DFT results

Calculations on Pd8BiTe2 (C2/m) with DFT-r2SCAN yield a mean imaginary dielectric constant ε₂ due to interband transitions at wavelengths of 800 to 2500 nm of 49. With BLYP, we obtain for Hf2Nb2Al3 (P6/mmm) a volume of 18.7 A^3/atom.